Crystal, Space group, Case, Theory, Maximum power factor per unit relaxation time (PF/τ) at 300 K [×10¹⁰ W/(m K² s)], Maximum power factor per unit relaxation time (PF/τ) at 600 K [×10¹⁰ W/(m K² s)], Maximum power factor per unit relaxation time (PF/τ) at 900 K [×10¹⁰ W/(m K² s)]
Ba2CuScO4, "P4/mmm, tetragonal", mobile electrons, HSE06 + spin-orbit coupling, 11, 27, 42